Computed values

HSE06 hybrid DFT predicts that the Fe_Mg defect in MgZnO2 in Pmc2_1 has a photoluminescence linewidth at 300 K for recombination of a valence-band hole with the defect in charge state 0 of 0.68 eV.
r2SCAN meta-GGA predicts that Pd2As2O7 in C2/c has an electron effective mass of 1.60 m_e.